{"compound": "Ti3Sb", "space_group": "I4/mcm, #140", "method": "PBE", "unit cell volume [Å³]": 587.2, "number of formula units Z": 8, "volume per atom [Å³]": 18.35}